Task: estimate the r2SCAN result for ScMg2In in P4/mmm, No. 123.
Answer: permittivity at 633 nm (ε1) -1.1 and permittivity at 633 nm (ε2) 18

Task: estimate the r2SCAN result for Pd6Ag2Au in Fmmm, No. 69.
Answer: permittivity at 633 nm (ε1) -11 and permittivity at 633 nm (ε2) 17

Task: estimate the r2SCAN result for cubic scandium dodecaboride.
Answer: permittivity at 633 nm (ε1) 9.5 and permittivity at 633 nm (ε2) 5.9

Task: estimate the r2SCAN result for Sc2HfZn5 in I4/mmm, No. 139.
Answer: permittivity at 633 nm (ε1) 2.2 and permittivity at 633 nm (ε2) 23